{"compound": "BaAg2SiSe2S2", "space_group": "C2", "method": "DFT-r2SCAN", "Kurtz–Perry effective second-harmonic generation coefficient d_KP [pm/V]": 7.60, "maximum SHG coefficient d for parallel pump and harmonic polarizations [pm/V]": 12.3, "nonlinear optical Miller delta δ_M [pm/V]": 0.055}
{"compound": "orthorhombic CuBSeS", "space_group": "I2_12_12_1", "method": "DFT-r2SCAN", "Kurtz–Perry effective second-harmonic generation coefficient d_KP [pm/V]": 10.7, "maximum SHG coefficient d for parallel pump and harmonic polarizations [pm/V]": 14.6, "nonlinear optical Miller delta δ_M [pm/V]": 0.027}
{"compound": "monoclinic lanthanum yttrium oxide", "space_group": "C2", "method": "DFT-r2SCAN", "Kurtz–Perry effective second-harmonic generation coefficient d_KP [pm/V]": 0.42, "maximum SHG coefficient d for parallel pump and harmonic polarizations [pm/V]": 0.71, "nonlinear optical Miller delta δ_M [pm/V]": 0.017}
{"compound": "BaW2TeO9", "space_group": "P21", "method": "DFT-r2SCAN", "Kurtz–Perry effective second-harmonic generation coefficient d_KP [pm/V]": 1.75, "maximum SHG coefficient d for parallel pump and harmonic polarizations [pm/V]": 3.07, "nonlinear optical Miller delta δ_M [pm/V]": 0.055}
{"compound": "monoclinic (H3O)Al(H5O2)F5·2H2O", "space_group": "Pc", "method": "DFT-r2SCAN", "Kurtz–Perry effective second-harmonic generation coefficient d_KP [pm/V]": 0.06, "maximum SHG coefficient d for parallel pump and harmonic polarizations [pm/V]": 0.14, "nonlinear optical Miller delta δ_M [pm/V]": 0.060}
{"compound": "triclinic LiC5H3O2N4·2H2O", "space_group": "P1", "method": "DFT-r2SCAN", "Kurtz–Perry effective second-harmonic generation coefficient d_KP [pm/V]": 1.34, "maximum SHG coefficient d for parallel pump and harmonic polarizations [pm/V]": 2.30, "nonlinear optical Miller delta δ_M [pm/V]": 0.250}
{"compound": "cubic ordered Mg0.75Hg0.25Te", "space_group": "P-43m", "method": "DFT-r2SCAN", "Kurtz–Perry effective second-harmonic generation coefficient d_KP [pm/V]": 30.6, "maximum SHG coefficient d for parallel pump and harmonic polarizations [pm/V]": 41.8, "refractive index (RI)": 2.508, "nonlinear optical Miller delta δ_M [pm/V]": 0.207}
{"compound": "tetragonal MgHgCd2S4", "space_group": "I-42m", "method": "DFT-r2SCAN", "Kurtz–Perry effective second-harmonic generation coefficient d_KP [pm/V]": 14.7, "maximum SHG coefficient d for parallel pump and harmonic polarizations [pm/V]": 20.1, "nonlinear optical Miller delta δ_M [pm/V]": 0.163}
{"compound": "Cd2SnSiP4", "space_group": "I-4", "method": "DFT-r2SCAN", "Kurtz–Perry effective second-harmonic generation coefficient d_KP [pm/V]": 82.0, "maximum SHG coefficient d for parallel pump and harmonic polarizations [pm/V]": 112, "nonlinear optical Miller delta δ_M [pm/V]": 0.109}
{"compound": "orthorhombic SrB4S7", "space_group": "Pmn2_1", "method": "DFT-r2SCAN", "Kurtz–Perry effective second-harmonic generation coefficient d_KP [pm/V]": 7.86, "maximum SHG coefficient d for parallel pump and harmonic polarizations [pm/V]": 17.1, "nonlinear optical Miller delta δ_M [pm/V]": 0.066}
{"compound": "tetragonal Ba4As2O", "space_group": "I4mm", "method": "DFT-r2SCAN", "Kurtz–Perry effective second-harmonic generation coefficient d_KP [pm/V]": 19.1, "maximum SHG coefficient d for parallel pump and harmonic polarizations [pm/V]": 31.0, "nonlinear optical Miller delta δ_M [pm/V]": 0.065}
{"compound": "monoclinic Cu2ZnSiSe3S", "space_group": "Cm", "method": "DFT-r2SCAN", "Kurtz–Perry effective second-harmonic generation coefficient d_KP [pm/V]": 16.1, "maximum SHG coefficient d for parallel pump and harmonic polarizations [pm/V]": 26.6, "nonlinear optical Miller delta δ_M [pm/V]": 0.049}
{"compound": "Sc3TaO7", "space_group": "C2221", "method": "DFT-r2SCAN", "Kurtz–Perry effective second-harmonic generation coefficient d_KP [pm/V]": 0.16, "maximum SHG coefficient d for parallel pump and harmonic polarizations [pm/V]": 0.22, "nonlinear optical Miller delta δ_M [pm/V]": 0.003}
{"compound": "orthorhombic Cu3VTe2S2", "space_group": "Cmm2", "method": "DFT-r2SCAN", "Kurtz–Perry effective second-harmonic generation coefficient d_KP [pm/V]": 18.2, "maximum SHG coefficient d for parallel pump and harmonic polarizations [pm/V]": 27.5, "nonlinear optical Miller delta δ_M [pm/V]": 0.040}
{"compound": "monoclinic Na4MgSi2Se6", "space_group": "C2", "method": "DFT-r2SCAN", "Kurtz–Perry effective second-harmonic generation coefficient d_KP [pm/V]": 1.44, "maximum SHG coefficient d for parallel pump and harmonic polarizations [pm/V]": 3.03, "nonlinear optical Miller delta δ_M [pm/V]": 0.029}